Calculated properties

formula	space group	system	theory	remark	absolute Seebeck coefficient S(T = 900 K) at doping level N = 1e+18 cm⁻³ [μV/K]	absolute Seebeck coefficient S(T = 900 K) at doping level N = 1e+19 cm⁻³ [μV/K]	absolute Seebeck coefficient S(T = 900 K) at doping level N = 1e+20 cm⁻³ [μV/K]	absolute Seebeck coefficient S(T = 900 K) at doping level N = 1e+21 cm⁻³ [μV/K]
YWB4	Pbam	holes	HSE06 with spin–orbit coupling	-	-39	55	245	111
Dy3InC	Pm-3m	holes	HSE06 hybrid DFT	-	-17	-15	7	104
Ag5SbS4	Cmc21	electrons	r2SCAN with spin–orbit coupling	The undoped crystal's own electrons and holes change the coefficient by 10 μV/K or more up to 10¹⁸ per cm³ at 900 K, and the second set's often at heavier doping and lower temperature too. Those values hang on the gap, and on giving electrons and holes the same relaxation time. r2SCAN usually makes a gap too narrow. HSE06 gives these bands a gap of 1.54 eV	-517	-343	-183	-79